Calculated properties

r²SCAN+rVV10 gives a-La0.34Al0.07Te0.59Ox (remark: a learned potential made the glass) a mass density (ρ) of 5.494 g/cc, a tensile modulus of 46.738 GPa, an average cation coordination number of 5.014, a mean nearest-neighbour bond distance of 2.223 Å and a per-atom formation energy of -2.128 eV per atom.

r2SCAN gives the Mg-Ta compound MgTa (Pm-3m, no. 221) a magnetic moment per atom of 0.00 Bohr magnetons per atom.

HSE06 gives the complex formed by P on the Si site and P on the Si site in zircon-type HfSiO4 (remark: some electrons of P_Si–P_Si(-6) may be the host's own; P_Si–P_Si(-6) may not be converged; the host may rearrange around P_Si–P_Si(-6)) a metastable (6-/5-) thermodynamic transition level above the valence band edge of 6.19 eV and a metastable (6-/5-) thermodynamic transition level below the conduction band edge of 1.05 eV.

r2SCAN gives CeNbO4I (C2/m) a Fermi-level DOS projected onto Ce 5d orbitals (per eV per Ce atom) of 0.017, a Fermi-level DOS projected onto Ce 4f orbitals (per eV per Ce atom) of 4.07, a Fermi-level DOS projected onto Nb 4d orbitals (per eV per Nb atom) of 0.040, a Fermi-level DOS projected onto O 2p orbitals (per eV per O atom) of 0.025 and a Fermi-level DOS projected onto I 5p orbitals (per eV per I atom) of 0.32.

r2SCAN predicts that LaAsO (P21/m, no. 11) (remark: metallic, and in good metals electrons carry most of the heat) has a B/G ratio of 2.16, a longitudinal elastic wave velocity (vl) of 3.47 km/s, a transverse acoustic velocity of 1.85 km/s, an average sound velocity of 2.07 km/s, a Debye temperature θD of 225 K and a minimum lattice contribution to the thermal conductivity of 0.53 W/mK.

HSE06 + SOC gives electrons in the conduction band of BeZnSi2N4 (I-4, no. 82) a S at carrier concentration 1e+18 cm⁻³ and T = 900 K of -531 μV K⁻¹, a S at carrier concentration 1e+19 cm⁻³ and T = 900 K of -334 μV K⁻¹ and a S at carrier concentration 1e+20 cm⁻³ and T = 900 K of -156 μV K⁻¹.

r²SCAN shifted to the HSE06 gap predicts that indium gallium aluminum sulfide (In2GaAlS6) (C2/c, no. 15) has a refractive index (589 nm, 21° from c) of 2.52, a refractive index at 589 nm for light polarized at 52° to a of 2.56 and a nb(589 nm) of 2.57.

r²SCAN + SOC gives lithium strontium indium fluoride (LiSrInF6) (P312, no. 149) a spin-orbit-induced spin splitting in the valence band of 6 meV and a spin splitting ΔCB of 0.00 meV.

r²SCAN and r²SCAN+rVV10 gives AgMgInSe3 (Cm) a frequency of the highest polar LO mode of 323 cm^-1.

r2SCAN predicts that niobium rhodium phosphide (NbRhP) (Pnma, no. 62) (remark: metallic, and in good metals electrons carry most of the heat) has an electronic contribution to the thermal conductivity (WF law, PBEsol, 300 K) of 5.1 W/mK, a B/G ratio of 2.76, a longitudinal elastic wave velocity (vl) of 6.42 km/s, a transverse acoustic velocity of 3.18 km/s, an average sound velocity of 3.56 km/s, a Debye temperature θD of 438 K and a minimum lattice contribution to the thermal conductivity of 1.2 W/mK.

r2SCAN gives the (101) surface plane of Fe2Cu2Sr3O5S2 (I4/mmm, no. 139) (outermost layer half a layer of Sr, subsurface O) a sphere-integrated magnetic moment of the topmost iron atoms of 3.51 μB.

r²SCAN+rVV10 predicts that the Ti(0001) [P63/mmc]/ScPd3(111) [Pm-3m] interface has a separation work of 4.73 J/m², a smallest cross-interface atomic separation of 2.69 Å and a contact potential difference V_CPD of 0.409 eV.

As measured, SiS2 (Ibam) has a cohesive energy of 4.21 eV per atom (heats of formation). As measured, SiS2 (orthorhombic, Ibam) has a density of 2.02 g/cm³. r²SCAN+rVV10 gives tetragonal SiS2 (I-42d, no. 122) a calculated density of 2.35 g/cc, an energy relative to competing phases of 7 meV/atom and an E_coh per atom of 4.40 eV per atom.

r2SCAN gives the (021) surface plane of La-Pd-Au compound La2Pd3Au4 (Cmcm, no. 63) a surface energy of 1.13 J/m².

HSE06 gives Mg on Cu's site in LaCuSe2 (P21/c) (remark: further charges may be stable) a (0/+) thermodynamic transition level above the valence band edge of 1.71 eV and a donor ionization energy (0/+) of 0.02 eV.

SCAN+rVV10 predicts that CsRbK2MgAs2 (R3m) (remark: doubtful: it includes the strain energy of another functional's geometry) has an E_f of -0.50 eV per atom.